DFT results

When the F 1s core level of F$_2$NP in Cmc2$_1$, no. 36 (reference: LiF, in space group 225) is calculated with r²SCAN, the BE shift is 3.86 eV, the initial-state core-level shift is 4.14 eV and the screening correction to the initial-state core-level shift is -0.28 eV. We ran r²SCAN on the F 1s core level of LiBF4·H2O in Pnna (reference: LiF, in space group 225) and found that its BE shift is 1.87 eV, its initial-state core-level shift is 1.52 eV and its screening correction to the initial-state core-level shift is 0.35 eV.